Calculated properties

We ran r²SCAN+rVV10 on BaPt₃Zn₂(010) (space group Cmmm) and found that its electron work function is 2.6 eV.
When Nb₆RhPd(210) (space group Pm-3) is calculated with r2SCAN, the electron work function is 4.1 eV.
We ran PBEsol on Os₈Al₄Ge₃Si₆(010) (space group Cc) and found that its electron work function is 4.7 eV.
When CeCo₂Ge₂(001) (space group I4/mmm) (outermost layer Ce, subsurface Ge) is calculated with r2SCAN, the electron work function is 2.0 eV.
When the (101) surface of RuO2 (space group Pnma) is calculated with r²SCAN+rVV10, the electron work function is 5.6 eV. Experiment gives RuO2 (P42/mnm) a work function of 4.95 eV (uniformly oxidised above 600 C).
We ran PBEsol on Rb₂NiSb₂(100) (space group Cmcm) (11.0 Å thick film) and found that its electron work function is 3.0 eV.
When BaLa₈Ir₄(110) (space group C2/m) (12.3 Å thick film) is calculated with N12, the electron work function is 2.3 eV.
When the (001) surface of MnFeB2 (space group P21/m) (ending in Mn over B) is calculated with r2SCAN, the electron work function is 3.4 eV.
When the (110) surface of LuCr4Al8 (space group I4/mmm) (ending in half a plane of Cr over 2 Al) is calculated with r2SCAN, the electron work function is 4.3 eV.
When V₇Si(100) (space group I4/mmm) (6.3 Å thick film) is calculated with PBEsol, the electron work function is 4.7 eV.
We ran r2SCAN on the (0001) surface of LaPdAs (space group P63/mmc) (ending in half a plane of La over PdAs) and found that its electron work function is 2.0 eV.
When Zr₅TaZn₄(110) (space group P4/mmm) (7.1 Å thick film) is calculated with HSE06, the electron work function is 4.1 eV.
When CaSc₂S₃(10-11) (space group P-3m1) (outermost layer Ca, subsurface S) is calculated with r2SCAN, the electron work function is 2.8 eV.
We ran r2SCAN on Ta₂Pt(100) (space group I4/mcm) (12.7 Å thick film) and found that its electron work function is 3.9 eV.
We ran r2SCAN on MgIr₂O₆(001) (space group P4₂/mnm) (outermost layer half a layer of MgO₂, subsurface IrO₂) and found that its electron work function is 5.1 eV.
We ran r2SCAN on the (112) surface of La2PdAu3Ge4 (space group P4mm) (ending in half a plane of Au over Ge) and found that its electron work function is 3.9 eV.
When Mn₄Cu₂Au₂N(100) (space group I4/mmm) is calculated with r2SCAN, the electron work function is 4.1 eV.
We ran PBEsol on Ti₂Mo(001) (space group I4/mmm) (4.7 Å thick film) and found that its electron work function is 3.6 eV.
When Sc₂AsS(11-20) (space group R-3m) (9.3 Å thick film) is calculated with PBEsol, the electron work function is 3.5 eV.
We ran HSE06 on Y₂Cu₂O₅(100) (space group C2/m) (11.5 Å thick film) (remark: doubtful) and found that its electron work function is 4.9 eV.
When ordered TiTa₀.₅Nb₁.₅(010) (space group P-1) (5.3 Å thick film) is calculated with SOGGA, the electron work function is 3.7 eV.
We ran PBEsol on the (10-10) surface of La3CrAl3Ge2 (space group P-62m) (6.2 Å film) and found that its electron work function is 3.0 eV.
We ran HSE06 on a (010) film of Co5NiGa6 (about 12 Å thick ({110} on the underlying cubic axes), with Fe for the outermost Co) (remark: doubtful) and found that its electron work function is 4.5 eV.
When InCu₃Au₄Sn₄(100) (space group C2/m) (19.9 Å thick film) is calculated with HSE06, the electron work function is 4.5 eV.